Computed values

When InKSe<sub>2</sub> (space group I-42d) is calculated with TM, the volume of the conventional unit cell (Z = 4) is 496.8 Å³.
When RhCoBaGe<sub>2</sub> (space group I-4m2) is calculated with vdW-DF3-opt1, the unit cell volume (10 atoms) is 198.8 Å³.
We ran DFT-r2SCAN on Zn<sub>4</sub>Pt<sub>2</sub>Ni<sub>3</sub> (space group C2/m) and found that its unit cell volume (Z = 2) is 228.8 Å³.
We ran r2SCAN+rVV10 on antimonyl bromide (space group Pmn2<sub>1</sub>) and found that its volume of the unit cell is 122.9 Å³ and its number of formula units Z is 2.